With HSE06 hybrid DFT, we obtain for PrLiGe (P-62m) a ratio of electrical conductivity to relaxation time at 600 K without doping of 9.2 ×10¹⁸ per Ω m s and a ratio of electrical conductivity to relaxation time at 900 K without doping of 15 ×10¹⁸ per Ω m s.